First-principles data

ZrCo2P2 in P-3m1 by PBEsol -> volume of the unit cell (5 atoms) 68.36 Å³
Tl2SeO4 in Pnma by r2SCAN -> volume of the unit cell (28 atoms) 529.5 Å³
CsKRb3F5 in Cm by PBEsol -> volume of the conventional unit cell 444.8 Å³, number of formula units Z 2, volume per atom 22.24 Å³
K2NiF4-type Rb₂MnF₄ by PBEsol -> volume of the conventional unit cell 243.8 Å³, number of atoms in the cell 14
HgTe in P6₃/mmc, hexagonal by PET-OMat-S (machine-learned potential) -> conventional cell volume 142.9 Å³, number of formula units Z 2
ordered Zr₀.₅Hf₀.₅C in P6̄m2, hexagonal by LDA -> conventional cell volume (4 atoms) 48.66 Å³, volume per atom 12.17 Å³
Cd2SeS in R3m by HSE06+D3 -> unit cell volume (hexagonal axes) 312.7 Å³, number of atoms in the cell 12
cryolite-type Na₃LuF₆ by r2SCAN -> unit cell volume (Z = 2) 274.4 Å³
NaGaAs in P4/nmm, tetragonal by r2SCAN -> conventional cell volume 140.5 Å³, number of formula units Z 2
HgZnSe2 in P63mc by PBE -> cell volume V 215.7 Å³, number of formula units Z 2, volume per atom 26.97 Å³
Cd₃SeTe₂ in P3̄m1, trigonal by PBEsol -> volume of the unit cell (6 atoms) 151.4 Å³
SrMg₂Al₂ in Cm, monoclinic by PBE -> unit cell volume 519.8 Å³, number of formula units Z 4